Simulation summary

cubic Au(100) covered by orthorhombic SrHfO$_3$(010) by r2SCAN+rVV10 (remark: an idealized interface; this method failed its lab check) => reciprocal of the frozen-ion interface capacitance per unit area -0.9 m²/F, additional equivalent oxide thickness (EOT) with clamped ions -0.3 Å
orthorhombic NiSi(001) covered by tetragonal HfO$_2$(001) (distorted by relaxation) by r2SCAN+rVV10 (remark: an idealized interface; this method failed its lab check) => reciprocal of the frozen-ion interface capacitance per unit area 1.2 m²/F, additional equivalent oxide thickness (EOT) with clamped ions 0.4 Å
hexagonal Co(10$\bar{1}$1) covered by orthorhombic YScO$_3$(001), which rearranged by r2SCAN+rVV10 (remark: an idealized interface; this method failed its lab check) => reciprocal of the frozen-ion interface capacitance per unit area -0.4 m²/F, additional equivalent oxide thickness (EOT) with clamped ions -0.1 Å
cubic NiSi$_2$(110) covered by orthorhombic YAlO$_3$(001) by r2SCAN+rVV10 (remark: an idealized interface; this method failed its lab check) => reciprocal of the frozen-ion interface capacitance per unit area 0.5 m²/F, additional equivalent oxide thickness (EOT) with clamped ions 0.2 Å